Rh3V5Tm2 [Ibam]
functional: GGA-PBE
volume of the unit cell: 702.8 Å³
number of atoms in the cell: 40

Rh2CoMn3As3 [Amm2]
functional: r²SCAN
volume of the unit cell: 260.1 Å³
number of atoms in the cell: 18

MgRh2Se4 [Fd-3m]
functional: r2SCAN+rVV10
volume of the unit cell (56 atoms): 1185 Å³
volume per atom: 21.16 Å³

InB3N2P2 [P3m1]
functional: DFT-LDA
volume of the unit cell: 100.6 Å³
number of atoms in the cell: 8
volume per atom: 12.58 Å³

Rh9Mn2Cr [P4/mmm]
functional: r²SCAN
volume of the unit cell (12 atoms): 163.8 Å³

Ac9BaGe2Se8 [P4/nmm]
functional: r²SCAN
volume of the unit cell: 1311 Å³
number of formula units Z: 2
volume per atom: 32.78 Å³

NiNa2RbF6 [P-1]
functional: r2SCAN+U
volume of the unit cell (20 atoms): 268.4 Å³

Ba2As2O7 [Imma]
functional: GGA-PBEsol
volume of the unit cell: 574.4 Å³
number of atoms in the cell: 44

CuCdLa2Si2 [P-6m2]
functional: SCAN
volume of the unit cell (Z = 1): 138.9 Å³

SnIr2Hf2Te [P-4m2]
functional: r2SCAN+rVV10
volume of the unit cell: 124.4 Å³
number of atoms in the cell: 6
volume per atom: 20.73 Å³

CuGe [Cmcm]
functional: r²SCAN
volume of the unit cell: 122.9 Å³
number of formula units Z: 4
volume per atom: 15.36 Å³

NpGe3 [P4/mmm]
functional: BEEF-vdW
volume of the unit cell (Z = 1): 77.58 Å³

Zr2Hf4SiN8 [I4/mmm]
functional: r²SCAN
volume of the unit cell: 355.8 Å³
number of formula units Z: 2

CoV [Pm-3m]
functional: HSE
volume of the unit cell (2 atoms): 24.54 Å³

chalcopyrite MgSiP2
functional: r²SCAN
volume of the unit cell: 333.8 Å³
number of atoms in the cell: 16

VScSi2 [Pmn21]
functional: optB88-vdW
volume of the unit cell (8 atoms): 125.3 Å³

AlCu5Pd2 [P4/mmm]
functional: r²SCAN
volume of the unit cell (8 atoms): 100.5 Å³

chalcopyrite ZnSiP2
functional: r2SCAN+SOC
volume of the unit cell: 302.6 Å³
number of formula units Z: 4

ZnSiN2 [P-6m2]
functional: PET-MAD-S 1.6 (machine-learned potential)
volume of the unit cell: 47.72 Å³
number of atoms in the cell: 4
volume per atom: 11.93 Å³

TaNaN2 [R-3m]
functional: r2SCAN+rVV10
volume of the unit cell (hexagonal axes): 141.2 Å³
number of formula units Z: 3
volume per atom: 11.77 Å³

B2 AlRu
functional: r²SCAN
volume of the unit cell (2 atoms): 26.51 Å³

V2CuTe4 [Pm]
functional: r²SCAN
volume of the unit cell (Z = 1): 175.4 Å³
volume per atom: 25.06 Å³

CoBe4Ga [F-43m]
functional: r²SCAN
volume of the unit cell (24 atoms): 210.2 Å³
volume per atom: 8.760 Å³

TaTi2Co9 [P-3m1]
functional: r2SCAN+rVV10
volume of the unit cell (12 atoms): 134.3 Å³

Sc2O3 [R3m]
functional: rigid-ion Morse (force field)
volume of the unit cell (hexagonal axes, Z = 3): 189.8 Å³

YLiS2 [I41/amd]
functional: r²SCAN
volume of the unit cell (16 atoms): 329.8 Å³
volume per atom: 20.61 Å³

CaRb2Se2O8 [R-3m]
functional: HSE
volume of the unit cell (hexagonal axes): 622.9 Å³
number of atoms in the cell: 39
volume per atom: 15.97 Å³

Ni3S2 [R32]
functional: optB86b-vdW
volume of the unit cell (hexagonal axes): 198.3 Å³
number of atoms in the cell: 15

Mg2Ba3As4 [C2/m]
functional: r²SCAN
volume of the unit cell (Z = 2): 534.7 Å³

C22H36MnN6O12 [P-1]
functional: r2SCAN+rVV10
volume of the unit cell: 653.7 Å³
number of formula units Z: 1
volume per atom: 8.490 Å³

Al4CaNa [F-43m]
functional: GGA-PBE
volume of the unit cell (24 atoms): 508.1 Å³

ZrTiBa2O6 [Fm-3m]
functional: GGA-PBE
volume of the unit cell: 559.9 Å³
number of atoms in the cell: 40